Simulation summary

* stannite ZnCu2GeS4 in I-42m: SevenNet-l3i5 (machine-learned potential) unit-cell volume 304.0 Å³, number of atoms in the cell 16
* Al2Mg6N in Fm-3m: r2SCAN+SOC volume of the unit cell (Z = 4) 650.3 Å³, volume per atom 18.06 Å³
* InAlSb2 in F-43m: RPBE unit-cell volume (64 atoms) 2189 Å³, volume per atom 34.20 Å³
* Ni3Nb2 in P4/nmm: r2SCAN unit cell volume 135.3 Å³, number of atoms in the cell 10, volume per atom 13.53 Å³